DFT results

r²SCAN run on Ru4NiAl5 [C2/m], +1.5% uniaxial strain along [010] finished: longest Al–neighbour distance in the first coordination sphere = 3.034 Å, ⟨ε_⊥⟩ = -0.355 %